We ran HSEsol on LuSc22MoSe24S24 (space group #1) and found that its formation energy per atom is -1.67 eV/atom.
When CaPdO3 (space group #63) is calculated with HSE06 hybrid DFT, the computed minimum direct band gap is 2.463 eV.
We ran HSE06 hybrid DFT on a Cl interstitial defect in HfSiO4 glass (mean of the individual site values, E_F at the valence band top, Δμ = 0 relative to the Cl2 molecule) (remark: this method failed its lab check; a learned potential made the glass) and found that its formation energy in charge state +1 is -0.83 eV, its formation energy in charge state 0 is 1.05 eV and its formation energy in charge state -1 is 2.29 eV.
We ran r²SCAN+rVV10 on Cs4Cu6S5 (space group P31m) and found that its EFG V_zz (Cu) is -9.40 ×10²¹ V/m², its asymmetry parameter η of the Cu EFG tensor is 0.02, its magnitude of C_Q(Cu) is 50.0 MHz and its highest nuclear quadrupole resonance frequency of copper is 25.0 MHz.
When Ag2Cr3TaS8 (space group #166) is calculated with r2SCAN meta-GGA, the E_hull is 3 meV atom⁻¹, the cohesive energy per atom is 4.30 eV/atom, the ρ_calc is 4.97 g/cm³ and the spin-orbit-corrected formation energy per atom is -0.885 eV/atom.
When Sr4GeP4 (space group #137) is calculated with r²SCAN+rVV10, the computed band-gap energy is 0.55 eV.
When Sc2SiTe (space group #160) is calculated with DFT (PBEsol), the elastic tensor component C13 is 60.33 GPa, the elastic tensor component C33 is 106.6 GPa, the elastic tensor component C44 is 51.58 GPa, the intraband plasma frequency ω_p (isotropic average) is 2.698 eV, the Drude plasma frequency for light polarized in the basal plane is 2.498 eV and the ω_p ∥ c is 3.059 eV.
When YSc4 (space group #139) is calculated with r2SCAN meta-GGA, the EFG V_zz (Y) is -2.33 ×10²¹ V/m² and the asymmetry parameter η of the Y EFG tensor is 0.00.
When a substitutional Ca impurity at the Hf site adjacent to a substitutional Ti impurity at the Hf site in baddeleyite-type hafnium oxide is calculated with HSE06 hybrid DFT (remark: the host may rearrange around Ca_Hf–Ti_Hf(+2); the host may rearrange around Ca_Hf(0)), the binding energy (positive means attraction) for Fermi level at the host's own trapped hole's level is 0.68 eV.
We ran r²SCAN+U+rVV10 on Rb3TlV2Cl9 (space group #12) and found that its net magnetic moment μ is 0.00 μ_B/atom.
We ran G0W0@r²SCAN, before the exciton on CaSnF6 (space group #148) and found that its computed E_g (G0W0, no excitonic correction) is 10.66 eV.
When Gd6TcO12 (space group #148) is calculated with r2SCAN meta-GGA, the Tc–O nearest-neighbor distance is 1.94 Å and the Gd–O nearest-neighbor distance is 2.22 Å.
When HfIrPdIn (space group #216) is calculated with r2SCAN meta-GGA, the bare Drude plasma energy is 4.94 eV, the lowest plasmon energy is 14.05 eV, the absorptance averaged over the solar spectrum in the opaque limit is 45 %, the VLT (10 nm film) is 36 % and the mean imaginary dielectric constant ε₂ due to interband transitions at wavelengths of 800 to 2500 nm is 35.
We ran r²SCAN with HSE06 band edges on a Ga-on-Al antisite defect in GaAl2As3 (space group #9) (4a site (0.5, 0.08, 0.5), most favorable growth conditions for the defect) and found that its defect formation energy with E_F halfway between the VBM and CBM is -0.02 eV.
We ran r2SCAN meta-GGA on Pd2Au3Ga2 (space group C2/m) and found that its elastic constant C11 is 159 GPa, its elastic constant C12 is 127 GPa, its elastic constant C13 is 123 GPa, its elastic constant C22 is 174 GPa, its elastic constant C23 is 141 GPa and its elastic constant C33 is 127 GPa.
When Y2MgZn (space group #123) is calculated with r2SCAN meta-GGA, the spontaneous magnetization is 0.053 T and the Fermi-level spin polarization is 17 %.